Simulation summary

DFT-HSE06 gives F substituting for O (5-fold site) in Li2SrTa2O7 [I4/mmm] (1 in 14) (remark: doubtful) a net spin magnetization integrated over the cell of 0.000 μB and a maximum local spin moment of 0.000 μB.

DFT-r2SCAN gives substitutional Ta on the U site in MnUBa2O6 [Fm-3m, No. 225] (substitution level 1/4) a net spin magnetization integrated over the cell of 19 μB and a maximum local spin moment of 4.239 μB.

DFT-r2SCAN gives a neutral vacant Sr site (site 1 of 2) in VSr3N3 [Cmcm, No. 63] (28-atom supercell) a net spin magnetization integrated over the cell of 2 μB and a maximum local spin moment of 0.469 μB.

DFT-r2SCAN predicts that substitutional Ag on the Mg site in ZnMgSiO4 [Pmc21, No. 26] (substitution level 1/4) has a net spin magnetization integrated over the cell of 1 μB and a maximum local spin moment of 0.412 μB.

DFT-PBEsol gives substitutional Se on the Cl site (3-fold site) in Mn3Na2Cl8 [R-3m, No. 166] (substitution level 1/16) a net spin magnetization integrated over the cell of 29 μB and a maximum local spin moment of 4.321 μB.

v2-sregTM gives substitutional Cd on the Li site (site 2 of 2) in antifluorite CoLi6O4 (substitution level 1/24) a net spin magnetization integrated over the cell of 11 μB and a maximum local spin moment of 2.515 μB.

DFT-PBEsol gives substitutional Cr on the Ta site in baddeleyite-type TaNO (substitution level 1/8) a net spin magnetization integrated over the cell of 1 μB and a maximum local spin moment of 1.037 μB.

DFT-r2SCAN predicts that substitutional Au on the Ni site in bunsenite (nickel(II) oxide) (12.5% Au doping) (remark: not the ground state) has a net spin magnetization integrated over the cell of 12.99 μB and a maximum local spin moment of 1.701 μB.

N12 gives a neutral F interstitial in ZnTiN2 [I-42d] (40-atom cell) (remark: doubtful: the moment doesn't fit the electron count, so bands are partly filled on this k-mesh) a net spin magnetization integrated over the cell of 0.720 μB and a maximum local spin moment of 0.072 μB.

PBEsol+U gives substitutional Au on the vanadium site in magnesium orthovanadate (Mg3V2O8) [Cmce, No. 64] (substitution level 1/4) (remark: doubtful: the moment doesn't fit the electron count, so bands are partly filled on this k-mesh) a net spin magnetization integrated over the cell of 1.499 μB and a maximum local spin moment of 0.381 μB.

TASK gives Pb substituting for Al (6-fold site) in MgGaAlO4 [Cm] (1 in 8) a net spin magnetization integrated over the cell of 0.995 μB and a maximum local spin moment of 0.292 μB.

DFT-r2SCAN gives substitutional Ag on the W site (5-fold site) in triclinic W2La2O9 (substitution level 1/4) a net spin magnetization integrated over the cell of 1 μB and a maximum local spin moment of 0.673 μB.

r2SCAN+D4 predicts that a neutral vacant Sb site (site 5 of 7) in Al3Ga3InSb7 [P1, No. 1] (28-atom supercell) (remark: doubtful) has a net spin magnetization integrated over the cell of 0.445 μB and a maximum local spin moment of 0.047 μB.

DFT-PBEsol gives substitutional Fe on the Ti site in LiNbO3-type zinc metatitanate (substitution level 1/8) a net spin magnetization integrated over the cell of 4.001 μB and a maximum local spin moment of 3.110 μB.

DFT-r2SCAN gives substitutional Nb on the Zr site (site 2 of 2) in Zr3HfO8 [I-42m, No. 121] (substitution level 1/12) a net spin magnetization integrated over the cell of 0.999 μB and a maximum local spin moment of 0.763 μB.

DFT-PBEsol predicts that substitutional Au on the Pd site in PdSiS3 [C2/m, No. 12] (substitution level 1/6) (remark: doubtful) has a net spin magnetization integrated over the cell of 0.000 μB and a maximum local spin moment of 0.000 μB.

optB88-vdW gives substitutional Li on the Ni site (next to 6 Fe, 2 Mn, 3 Ni and 1 Pt) in Ni2PtFe2Mn [Pm, No. 6] (25% Li doping) (remark: doubtful: the k-mesh, or the interpolation on it, may be too coarse) a net spin magnetization integrated over the cell of 19.52 μB.

r2SCANh predicts that substitutional P on the Se site in Mo2SSeTe2 [P1, No. 1] (substitution level 1/6) (remark: doubtful: the k-mesh, or the interpolation on it, may be too coarse) has a net spin magnetization integrated over the cell of 0.000 μB and a maximum local spin moment of 0.000 μB.

rVV10 predicts that a neutral S vacancy (site 2 of 3) in Hf2Zr2S3Se5 [P1] (48-atom cell) (remark: doubtful: the moment doesn't fit the electron count, so bands are partly filled on this k-mesh) has a net spin magnetization integrated over the cell of 1.054 μB and a maximum local spin moment of 0.189 μB.

TPSSh predicts that substitutional Zn on the In site (next to 4 As) in In5As3S3 [Pm, No. 6] (substitution level 1/15) (remark: doubtful) has a net spin magnetization integrated over the cell of 0.000 μB and a maximum local spin moment of 0.000 μB.

DFT-r2SCAN predicts that Sb substituting for Ge in K3H2GeNO3 [P-1] (1 in 4) has a net spin magnetization integrated over the cell of 1 μB and a maximum local spin moment of 0.216 μB.

DFT-r2SCAN predicts that substitutional Ru on the Sn site in strontium stannate (SrSnO3) [Imma, No. 74] (substitution level 1/6) has a net spin magnetization integrated over the cell of 2 μB and a maximum local spin moment of 1.463 μB.

PBEsol+D3(BJ) gives substitutional Ge on the N site (5-fold site) in Li2CsH6N3 [Cmcm, No. 63] (substitution level 1/12) a net spin magnetization integrated over the cell of 1 μB and a maximum local spin moment of 0.038 μB.

sX-LDA gives Cr substituting for Pt (next to 6 Se) in Pt4S4Se3Te [P3m1] (1 in 12) a net spin magnetization integrated over the cell of 2.615 μB and a maximum local spin moment of 3.609 μB.

DFT-HSE06 predicts that substitutional vanadium on the Zn site in B1 zinc oxide (12.5% V doping) has a net spin magnetization integrated over the cell of 3 μB and a maximum local spin moment of 2.442 μB.

DFT-HSE06 predicts that substitutional Nb on the Zn site in stannite ZnCu2SiTe4 [I-42m, No. 121] (substitution level 1/4) (remark: doubtful: the moment doesn't fit the electron count, so bands are partly filled on this k-mesh) has a net spin magnetization integrated over the cell of 1.25 μB and a maximum local spin moment of 1.116 μB.

DFT-r2SCAN predicts that substitutional P on the S site (next to 2 Ac, 1 La and 3 Rb) in LaAcRb2S4 [P2/m, No. 10] (substitution level 1/16) has a net spin magnetization integrated over the cell of 1 μB.

PBEsol+SOC gives substitutional Se on the S site (4-fold site) in ZnCe2BaS5 [I4/mcm, No. 140] (substitution level 1/20) (remark: doubtful: the moment doesn't fit the electron count, so bands are partly filled on this k-mesh) a net spin magnetization integrated over the cell of 7.569 μB, a maximum local spin moment of 0.887 μB and a maximum absolute local orbital moment of 0.761 μB.

DFT-PBEsol gives substitutional Bi on the Zn site (site 3 of 4) in Zn4BeTe5 [R3m, No. 160] (substitution level 1/16) (remark: doubtful: the moment doesn't fit the electron count, so bands are partly filled on this k-mesh) a net spin magnetization integrated over the cell of 0.630 μB and a maximum local spin moment of 0.180 μB.

DFT-PBEsol gives substitutional Mg on the Ta site in trirutile nickel tantalate (substitution level 1/8) a net spin magnetization integrated over the cell of 5 μB and a maximum local spin moment of 1.193 μB.

PBEsol+SOC predicts that W substituting for Ga in α-AgGaO2 [R-3m] (1 in 7) (remark: doubtful: the moment doesn't fit the electron count, so bands are partly filled on this k-mesh) has a net spin magnetization integrated over the cell of 2.1 μB, a maximum local spin moment of 1.421 μB and a maximum absolute local orbital moment of 0.364 μB.

PBEsol+SOC predicts that substitutional Ga on the Sn site in Sn2Mg2GeO8 [C2/m, No. 12] (substitution level 1/4) has a net spin magnetization integrated over the cell of 0.999 μB, a maximum local spin moment of 0.395 μB and a maximum absolute local orbital moment of 0.009 μB.